AgCuIn (Cc) by HSE06 -> conventional cell volume (Z = 4) 211.3 Å³, volume per atom 17.61 Å³
Si2Ta (Cmcm) by HSE12s+SOC -> volume of the unit cell 177.6 Å³, number of formula units Z 4
CaMgPtGaO6 (R3) by HSE06 -> conventional cell volume (hexagonal axes, 30 atoms) 324.6 Å³
CsIn4Ni3 (R-3m) by r2SCAN+rVV10 -> cell volume (hexagonal axes, 48 atoms) 1107 Å³, volume per atom 23.06 Å³
F5LuRa (C2/c) by r2SCAN -> volume of the unit cell 428.1 Å³, number of formula units Z 4, volume per atom 15.29 Å³
PbSe6TeZr (Cm) by r2SCAN -> unit-cell volume 514.8 Å³, number of formula units Z 2
LiPaO3 (R-3) by r2SCAN+rVV10 -> unit-cell volume (hexagonal axes, 30 atoms) 408.3 Å³
Ni4Pt5 (C2/m) by MEAM (force field) -> unit-cell volume (Z = 2) 239.4 Å³
B2Ni6P (P-62m) by r2SCAN -> unit-cell volume 84.96 Å³, number of formula units Z 1, volume per atom 9.440 Å³
MgSSeZn (P3m1) by PBE+D3(BJ) -> unit cell volume 90.03 Å³, number of formula units Z 1
Fr2TiS3 (Cmcm) by r2SCAN+rVV10 -> volume of the conventional unit cell 765.1 Å³, number of atoms in the cell 24
BLaO3 (Pnma) by PBE -> volume of the conventional unit cell (Z = 4) 260.8 Å³, volume per atom 13.04 Å³
H6IrNaYb (F-43m) by r2SCAN -> conventional cell volume (Z = 4) 362.2 Å³, volume per atom 10.06 Å³
antifluorite Rb2Se by PBEsol -> unit cell volume (Z = 4) 502.1 Å³
MgZnHg2S4 (Cm) by r2SCAN -> unit cell volume 375.2 Å³, number of formula units Z 2, volume per atom 23.45 Å³
BaSi6N8 (Imm2) by MACE-MPA-0 (machine-learned potential) -> conventional cell volume (Z = 2) 368.4 Å³, volume per atom 12.28 Å³
CdZn2HgSeTe3 (Cm) by N12 -> conventional cell volume 478.9 Å³, number of formula units Z 2
Ag (Fm-3m) by optB88-vdW -> unit-cell volume 70.41 Å³, number of atoms in the cell 4
AlB4Ti3 (Pmmm) by PBEsol -> cell volume V 80.75 Å³, number of formula units Z 1
MgRh2Sn2Y (P-3m1) by r2SCAN+SOC -> volume of the unit cell (6 atoms) 120.3 Å³
NaO2P (Imm2) by PBEsol -> unit-cell volume (Z = 2) 122.9 Å³
GaSc3O6 (R3) by PBEsol -> conventional cell volume (hexagonal axes) 333.2 Å³, number of formula units Z 3
ZrTiAsP (P-6m2) by r2SCAN -> cell volume 142.7 Å³, number of atoms in the cell 8
Ce2Sn5 (Cmmm) by r2SCAN+rVV10 -> conventional cell volume (Z = 4) 749.0 Å³, volume per atom 26.75 Å³